With r2SCAN+rVV10, we obtain for (HfO2)0.81(MgO)0.164(La2O3)0.026 glass (remark: a learned potential made the glass) an electronic dielectric constant of 4.14 and an ε(0) of 20.8. With r2SCAN+rVV10, we obtain for amorphous In19Sb19Ge13Se49 (remark: a learned potential made the glass) an electronic dielectric constant of 13.1 and an ε(0) of 26.3. With r2SCAN+rVV10, we obtain for amorphous In39Sn39Zn22 oxide (remark: a learned potential made the glass) an electronic dielectric constant of 4.37 and an ε(0) of 14.7. Calculations on (In2O3)0.613(ZnO)0.29(HfO2)0.097 glass with r2SCAN+rVV10 (remark: a learned potential made the glass) yield an electronic dielectric constant of 4.51 and an ε(0) of 16.5.